Simulation summary

## AsGa4P3 [No. 38]
DFT (PBE) results
cell volume V: 347.2 Å³
number of atoms in the cell: 16
volume per atom: 21.70 Å³

## vacancy-ordered double perovskite Cs2I6Zr
DFT (r2SCAN) results
volume of the unit cell (36 atoms): 1655 Å³
volume per atom: 45.96 Å³

## S4SnZr [No. 164]
PBE+D3(BJ) results
volume of the unit cell (Z = 1): 133.0 Å³

## CuDyNiSi2 [No. 129]
DFT (r2SCAN) results
unit cell volume: 150.7 Å³
number of atoms in the cell: 10
volume per atom: 15.07 Å³

## RhZn [No. 221]
DFT (r2SCAN) results
cell volume V: 26.60 Å³
number of formula units Z: 1

## Ca2YNi2 [R-3]
DFT (r2SCAN) results
conventional cell volume (hexagonal axes, 45 atoms): 1088 Å³

## CuRh4Sc5 [No. 123]
DFT (PBEsol) results
cell volume: 163.1 Å³
number of formula units Z: 1

## AsP4Sc5 [No. 71]
MS0 results
unit-cell volume: 388.3 Å³
number of atoms in the cell: 20
volume per atom: 19.41 Å³

## Ga2I4KNa [No. 10]
r²SCAN+rVV10 results
volume of the unit cell: 293.3 Å³
number of atoms in the cell: 8
volume per atom: 36.66 Å³

## PSiV [No. 12]
DFT (r2SCAN) results
cell volume: 147.0 Å³
number of atoms in the cell: 12

## Ba2LuBiO6 [R-3]
SCAN results
volume of the unit cell (hexagonal axes): 464.6 Å³
number of formula units Z: 3

## Ga3AlP2As2 [I212121]
GFN1-xTB (tight binding) results
unit cell volume: 726.7 Å³
number of formula units Z: 4

## pyrochlore Gd2O7Ru2
r²SCAN+U results
unit-cell volume: 1075 Å³
number of formula units Z: 8

## AsP3 [No. 166]
DFT (LDA) results
volume of the unit cell (hexagonal axes): 403.5 Å³
number of formula units Z: 6

## α-AlAsO4
DFT (r2SCAN) results
cell volume V (18 atoms): 247.2 Å³

## C4MoVW2 [No. 160]
DFT (r2SCAN) results
volume of the unit cell (hexagonal axes): 241.0 Å³
number of atoms in the cell: 24

## MnS8Ti4 [No. 12]
DFT (r2SCAN) results
conventional cell volume (52 atoms): 988.5 Å³
volume per atom: 19.01 Å³

## BaBi2O4 [P1]
DFT (r2SCAN) results
unit-cell volume (14 atoms): 260.7 Å³

## OsRh3W2 [No. 13]
DFT (r2SCAN) results
unit cell volume: 171.8 Å³
number of atoms in the cell: 12
volume per atom: 14.32 Å³

## Au3Ca2Ga2 [No. 63]
DFT (r2SCAN) results
unit cell volume (28 atoms): 599.5 Å³

## As2GeSr5 [No. 55]
DFT (r2SCAN) results
unit cell volume (Z = 2): 527.7 Å³

## Cu8Y3Zn3 [No. 71]
DFT (r2SCAN) results
unit cell volume (28 atoms): 446.9 Å³
volume per atom: 15.96 Å³

## rock salt CNb [No. 225]
DFT (LDA) results
unit-cell volume (8 atoms): 86.10 Å³

## In2MgSn2Zn [No. 72]
DFT (PBEsol) results
unit cell volume (24 atoms): 578.2 Å³
volume per atom: 24.09 Å³